First-principles data

r2SCAN+SOC run on Cs2Cd(SeO3)2 in R-3m, rhombohedral, CB electrons finished: thermopower S with 1e+18 carriers/cm³ at 900 K = -615 μV K⁻¹, thermopower S with 1e+19 carriers/cm³ at 900 K = -418 μV K⁻¹, thermopower S with 1e+20 carriers/cm³ at 900 K = -225 μV K⁻¹, thermopower S with 1e+21 carriers/cm³ at 900 K = -66 μV K⁻¹
r2SCAN+U shifted to the HSE06 gap run on LiCdWF8 in I-4, tetragonal finished: n(0) = 1.63, electronic dielectric constant = 2.64, refractive index at 589 nm = 1.64, long-wavelength refractive-index anisotropy = 0.057, birefringence at 589 nm = 0.061, Abbe's number = 50